DFT results

1. Sr2MgZn4Si3 in P-4m2, neutral Sr vacancy, 30-atom cell: HSE N(E) within ~0.4 eV of E_F 0.246 states/eV per atom
2. TiMn₆Al₅ in Immm, no. 71: r2SCAN with spin–orbit coupling magneto-crystalline anisotropy energy density K_MCA 0.076 MJ/m³, E_MCA 0.013 meV per magnetic atom, anisotropy field B_a 0.15 T, magnetic hardness parameter 0.25, upper bound on (BH)_max 133 kJ/m³, spin magnetization 1.24 T